Crystal; Space group; Theory; Remark; Result
Rb1 Se4 Sn1 V1; P21; r2SCAN+rVV10; -; magnetic moment 0.00 μB/formula unit
As1 Fe4; Pm-3m; DFT (LDA); another spin order may be lower; magnetic moment per formula unit 9.25 μB
Tl2MoI2Cl4; C2/m; r2SCAN+U+rVV10; -; net moment per formula unit 0.00 μB
Ba5 Bi7 O18; P1; DFT (r2SCAN); -; magnetic moment per formula unit 0.00 μB
B1 Co1 O5 Ru1; C2/c; r2SCAN+U; -; net magnetic moment 0.00 μB/formula unit
Mn5 Si1; Cmmm; MS-B86bl; doubtful; magnetic moment 2.40 μB per formula unit
S2 Se1 Ta6; Pmmn; r2SCAN+rVV10; -; total magnetic moment 0.00 μB per formula unit
Co1 Pd1; Pm-3m; RPBE; other calculations of this phase find no net moment; total spin moment 2.26 μB/formula unit